First-principles data

formula & space group & theory & result \\
\hline
rock salt titanium mononitride & Fm-3m, No. 225 & vdW-DF-cx & cell volume V (Z = 4) 75.50 Å³ \\
BaCaSnBi & Pmmm, No. 47 & BEEF-vdW & cell volume V (Z = 1) 140.7 Å³ \\
MgCo2Al9 & P6/mmm, No. 191 & DFT-r2SCAN & cell volume V (12 atoms) 199.4 Å³ \\
stishovite (silicon dioxide) & P4_2/mnm, No. 136 & BKS (force field) & cell volume V (6 atoms) 45.75 Å³ \\
ordered Hf0.5Zr0.5O2 & P2_1, No. 4 & CHGNet 0.3.0 (machine-learned potential) & cell volume V 138.4 Å³; number of atoms in the cell 12; volume per atom 11.53 Å³ \\
tin niobate (SnNb2O6) & C2/c, No. 15 & HSEsol & cell volume V 454.3 Å³; number of formula units Z 4 \\
La2Rh2Ga & Cmce, No. 64 & DFT-r2SCAN & cell volume V 440.9 Å³; number of formula units Z 4 \\
ordered Hf0.8Ti0.2N & I4/mmm, No. 139 & PET-MAD-S 1.6 (machine-learned potential) & cell volume V 225.9 Å³; number of atoms in the cell 20 \\
CaBeO2 & Cmcm, No. 63 & DFT-r2SCAN & cell volume V (Z = 4) 220.3 Å³ \\
RbNaFe2O4 & Pc, No. 7 & DFT-r2SCAN & cell volume V 250.4 Å³; number of formula units Z 2; volume per atom 15.65 Å³ \\
Ag4Sn & P2_1/m, No. 11 & r²SCAN+rVV10 & cell volume V (Z = 2) 181.1 Å³ \\
GaB4N4Sb & Imm2, No. 44 & HISS & cell volume V 181.5 Å³; number of atoms in the cell 20; volume per atom 9.077 Å³ \\
SnPbTi2O6 & I4mm & DFT-r2SCAN & cell volume V 265.7 Å³; number of atoms in the cell 20 \\
Gd12Nb3VO28 & C2/m & DFT-r2SCAN & cell volume V (Z = 2) 1185 Å³; volume per atom 13.47 Å³ \\
HgZn3Te4 & Cm & DFT-r2SCAN & cell volume V (16 atoms) 483.4 Å³; volume per atom 30.21 Å³ \\
Ag2MnSi2O6 & Fdd2 & PBE+U & cell volume V 1276 Å³; number of formula units Z 8 \\
tetragonal Nb5Ge3 & - & CHGNet 0.3.0 (machine-learned potential) & cell volume V 546.2 Å³; number of formula units Z 4 \\
MgPbS2 & R-3m, No. 166 & DFT-PBEsol & cell volume V (hexagonal axes) 258.3 Å³; number of formula units Z 3; volume per atom 21.52 Å³ \\
La3Lu & Imm2, No. 44 & DFT-r2SCAN & cell volume V (8 atoms) 286.2 Å³ \\
CuAuCdGeTe4 & I-4 & DFT-PBEsol & cell volume V 469.5 Å³; number of atoms in the cell 16 \\
ZrMoGe & Pnma, No. 62 & PET-OMat-S (machine-learned potential) & cell volume V (Z = 4) 211.5 Å³; volume per atom 17.62 Å³ \\
chalcopyrite copper gallium telluride & I-42d, No. 122 & DFT-r2SCAN & cell volume V (Z = 4) 437.3 Å³; volume per atom 27.33 Å³ \\
L10 CuPd & - & DFT-PBEsol & cell volume V (Z = 1) 26.00 Å³ \\
NaLaMgSb2 & P3m1, No. 156 & DFT-r2SCAN & cell volume V 154.0 Å³; number of formula units Z 1 \\
Pb3O4 & P-421c & DFT-r2SCAN & cell volume V (Z = 8) 1062 Å³ \\
HfOsP & P-62m, No. 189 & DFT-r2SCAN & cell volume V (Z = 3) 135.3 Å³; volume per atom 15.03 Å³ \\
BeCu2SiS4 & I-4, No. 82 & DFT-r2SCAN & cell volume V 264.9 Å³; number of atoms in the cell 16; volume per atom 16.56 Å³ \\
Al6Pd5Ni & Immm, No. 71 & PET-OMat-S (machine-learned potential) & cell volume V 339.8 Å³; number of formula units Z 2 \\
BaMgZn2 & Pnma, No. 62 & DFT-r2SCAN & cell volume V (Z = 4) 430.1 Å³ \\
Cu3FeGaRh3O9 & P3m1, No. 156 & r²SCAN+U+rVV10 & cell volume V 192.9 Å³; number of atoms in the cell 17 \\
TaZr2GeO8 & P-4m2, No. 115 & MACE-MPA-0 (machine-learned potential) & cell volume V (12 atoms) 134.6 Å³ \\
LaNbC2 & R-3m & PET-OMat-S (machine-learned potential) & cell volume V (hexagonal axes) 177.6 Å³; number of atoms in the cell 12 \\